Calculated properties

| formula | space group | case | theory | remark | result | experiment |
|---|---|---|---|---|---|---|
| CuSi$_{2}$N$_{3}$ | Cmc2$_{1}$ | - | r2SCAN+rVV10 | - | ΔH$_{f}$ -0.92 eV per atom | - |
| RuDyB$_{2}$ | Pnma | - | DFT-r2SCAN | - | density of electronic states at ε$_{F}$ 0.63 per eV per atom | - |
| AuRh$_{3}$Y$_{2}$ | R$\bar{3}$m | - | DFT-r2SCAN | - | cell volume per atom 18.2 Å³/atom | - |
| rock-salt CsH | Fm-3m | - | r2SCAN+rVV10 | - | bulk modulus K 11 GPa | bulk modulus 8 GPa (NaCl structure) |
| Rh4ZnSi2 | P4/mmm | - | DFT-r2SCAN | - | rhodium electric field gradient (V$_{zz}$) 1.34 ×10²¹ V/m²; η of the EFG at Rh 0.73; zinc electric field gradient (V$_{zz}$) 0.52 ×10²¹ V/m²; η of the EFG at Zn 0.00; magnitude of the Zn quadrupole coupling constant 1.52 MHz; highest Zn NQR frequency 0.457 MHz | - |
| TiZr$_{2}$S$_{4}$ | C2/m | - | DFT-HSE06 | - | max. abs. magnetic moment per Ti atom (within atomic spheres) 0.93 Bohr magnetons | - |
| FeAsO$_{3}$ | Pnma | - | r2SCAN+U with spin-orbit coupling | - | canting angle 0.50 deg; canting-induced net magnetic moment per magnetic atom 0.044 Bohr magnetons | - |
| GaSb$_{4}$Te$_{7}$ | P$\bar{3}$m1 | - | r2SCAN+rVV10 | - | cell volume per atom 31.3 Å³/atom | - |
| interface of Zn$_{0.625}$Cd$_{0.375}$S$_{0.125}$Se$_{0.875}$ with ZnSe, coherently strained to (110)-oriented GaAs | - | - | HSE06 with spin–orbit coupling | - | conduction band offset ΔE$_{c}$ (positive if lower in Zn$_{0.625}$Cd$_{0.375}$S$_{0.125}$Se$_{0.875}$) 0.319 eV; valence band offset ΔE$_{v}$ (positive if lower in ZnSe) 0.103 eV; calculated bandgap of Zn$_{0.625}$Cd$_{0.375}$S$_{0.125}$Se$_{0.875}$ 1.90 eV; calculated bandgap of ZnSe 2.32 eV | - |
| AlPS4 | P222 | - | r2SCAN+rVV10 | without LO-TO splitting | highest phonon wavenumber at q = 0 (without LO–TO splitting) 599 1/cm | - |
| RuInNiLaO$_{6}$ | P4$_{2}$ | - | r2SCAN+U | - | cell volume per atom 11.7 Å³/atom | - |
| Ga$_{2}$Sr$_{3}$P$_{4}$ | C2/c | holes | r2SCAN with spin–orbit coupling | - | (PF/τ)_max (300 K) 3.2 ×10¹⁰ W/(m K² s); (PF/τ)_max (600 K) 8.5 ×10¹⁰ W/(m K² s); (PF/τ)_max (900 K) 16 ×10¹⁰ W/(m K² s) | - |
| Nb2Ag | Fmmm | on the lattice of Mo2Ag | DFT-r2SCAN | - | near-Fermi-level density of states (DOS, window half-width ≈ 0.2 eV) 0.607 states/eV per atom; avg. Fermi velocity v$_{F}$ 5.038 10⁵ m/s | - |
| Sc$_{2}$SiO$_{5}$ (scandium monosilicate) | I4$_{1}$/amd | - | DFT-r2SCAN | - | cell volume per atom 12.4 Å³/atom | - |
| Pd$_{6}$ZrSc | P4/mmm | Hf dopant on a Zr site (Hf$_\text{Zr}$), substituted fraction x = 1/4 | DFT-HSE06 | doubtful: it includes the strain energy of another functional's geometry | ΔE$_{sub}$ -0.17 eV | - |
| Ga$_{2}$Ir$_{3}$Zr$_{2}$ | R$\bar{3}$m | - | PET-OMat-S (machine-learned potential) | - | cell volume per atom 17.8 Å³/atom | - |
| Sn$_{2}$Au$_{3}$Ti$_{4}$ | C2/m | - | DFT-r2SCAN | - | tin electric field gradient (V$_{zz}$) -20.1 ×10²¹ V/m²; η of the EFG at Sn 0.65 | - |
| CrFeTl$_{2}$F$_{6}$ | I4/mmm | - | r2SCAN+U | - | magnitude of the Cr quadrupole coupling constant 13.1 MHz; highest Cr NQR frequency 6.56 MHz | - |
| TcK$_{5}$O$_{6}$ | C2/m | - | DFT-r2SCAN | - | electron effective mass along a direction 7° from [101] 2.0 m₀; electron mass parallel to the b-axis 2.8 m₀; electron effective mass along a direction 8° from [10$\bar{1}$] 3.4 m₀ | - |
| SeS$_{2}$ (selenium disulphide) | P1 | - | r2SCAN+rVV10 | - | energy above the convex hull 45 meV/atom; cohesive energy 2.91 eV per atom; mass density 2.90 g/cc | - |
| Bi$_{2}$AlHf$_{4}$ | I4/mcm | - | DFT-r2SCAN | - | product of resistivity and electron mean free path along the least favourable axis 30.2 ×10⁻¹⁶ Ω m²; current spin polarization 13 % | - |
| Bi$_{2}$Rh$_{3}$As$_{2}$ | P2$_{1}$/c | - | DFT-r2SCAN | - | 4d-projected local density of states at the Fermi level per eV per rhodium atom 0.69; 6s-projected local density of states at the Fermi level per eV per bismuth atom 0.077; 6p-projected local density of states at the Fermi level per eV per bismuth atom 0.45; 4s-projected local density of states at the Fermi level per eV per arsenic atom 0.060; 4p-projected local density of states at the Fermi level per eV per arsenic atom 0.44 | - |
| La$_{4}$AsP$_{2}$Se | P2/m | - | r2SCAN+rVV10 | - | elastic constant C$_{44}$ 61.9 GPa; elastic constant C$_{55}$ 61.7 GPa; elastic constant C$_{66}$ 46.7 GPa; elastic constant C$_{15}$ -21.6 GPa; elastic constant C$_{25}$ 21.3 GPa; elastic constant C$_{35}$ -0.3 GPa | - |
| CuLiTe | P4/nmm | - | DFT-r2SCAN | - | magnitude of the Cu quadrupole coupling constant 3.91 MHz; highest Cu NQR frequency 1.96 MHz; tellurium electric field gradient (V$_{zz}$) 5.16 ×10²¹ V/m²; η of the EFG at Te 0.00 | - |
| Ga$_{4}$Ir$_{5}$Ru | P4/mmm | - | DFT-r2SCAN | - | ruthenium 4d occupation number per atom 7.1; ruthenium 4d band centre (filled states only, Fermi level at zero) -3.19 eV; iridium 5d occupation number per atom 8.0; iridium 5d band centre (filled states only, Fermi level at zero) -3.18 eV; gallium 4s occupation number per atom 1.0; gallium 4s band centre (filled states only, Fermi level at zero) -8.29 eV | - |
| AlIn$_{5}$Sb$_{6}$ | P3m1 | - | DFT-r2SCAN | - | mass density 5.388 g/cc; average nearest-neighbor distance ⟨d$_{NN}$⟩ 2.793 Å; a-axis lattice constant 4.577 Å; lattice parameter c 22.62 Å; average distance from the Sb site to its first coordination shell 2.810 Å | - |
| Sn$_{2}$NiCu$_{2}$Au(100) surface | C2/m | film 19.5 angstroms in thickness | HSE03 | - | calculated band-gap energy 0.00 eV | - |
| η-carbide Ni$_{2}$Mo$_{4}$C | - | - | DFT-r2SCAN | - | resistivity temperature coefficient α at 300 K 0.38 % per K; electrical resistivity at 77 K 7.4 micro-ohm cm; lowest 8 nm nanowire resistivity among the three axes at 300 K 65 micro-ohm cm; current-weighted MFP at 300 K 2.4 nm; Drude momentum relaxation time at 300 K 6.8 fs; electronic heat conductivity λ$_{e}$ at 300 K by the Wiedemann–Franz–Lorenz law 14 W m-1 K-1 | - |
| TaTiPt2 | P4/mmm | on the lattice of TaTiRu2 | PBEsol+DMFT | - | maximum dynamically screened moment of a d shell in the paramagnetic state 0.244 Bohr magnetons; instantaneous d-shell moment (maximum over sites) 1.621 Bohr magnetons; quasiparticle mass enhancement factor m*/m$_{b}$ 1.107 | - |
| Rb$_{2}$SeCl$_{4}$ | I4/mmm | - | r2SCAN with spin–orbit coupling | - | SOC-induced valence-band spin splitting 0.00 meV; linear spin-splitting coefficient for holes 0.00 eV Å; conduction band spin-splitting energy 0.00 meV; k-linear conduction-band spin-splitting coefficient 0.00 eV Å | - |
| Ca2Zn(PO4)2·2H2O | P-1 | - | r2SCAN with spin–orbit coupling | - | electronic band gap at the r2SCAN+SOC level 5.64 eV | - |
| C$_{12}$H$_{12}$Br$_{2}$CdN$_{4}$O$_{6}$ | Fdd2 | - | r2SCAN+rVV10 | - | average volume of cadmium atoms by Bader partitioning 15.9 Å³; average volume of carbon atoms by Bader partitioning 9.6 Å³; average volume of oxygen atoms by Bader partitioning 16.2 Å³; average volume of nitrogen atoms by Bader partitioning 8.3 Å³; average volume of hydrogen atoms by Bader partitioning 5.8 Å³; average volume of bromine atoms by Bader partitioning 36.4 Å³ | - |